Simulation summary

At the r²SCAN level, substitutional nickel on the cobalt site (Ni_Co) (11-fold site) in Co₆MnP₄ (P-6m2) (doped with 16.7% nickel) shows a near-Fermi-level density of states (DOS, window half-width ≈ 0.4 eV) of 0.487 states/eV per atom, a spin polarisation near the Fermi level of -17.24 %, a cell spin magnetic moment of 3.979 Bohr magnetons and a max. atomic spin moment ms of 3.951 Bohr magnetons.
At the PBEsol level, L12 Ir₃Nb shows a near-Fermi-level density of states (DOS, window half-width ≈ 0.4 eV) of 0.440 states/eV per atom.
At the LDA level, AgFe₂Ga₃ (P4/mmm) (without spin polarization) shows a near-Fermi-level density of states (DOS, window half-width ≈ 0.4 eV) of 0.951 states/eV per atom.
At the PBEsol level, HfN₄NbZr₂ (P2/m) shows a near-Fermi-level density of states (DOS, window half-width ≈ 0.4 eV) of 0.361 states/eV per atom.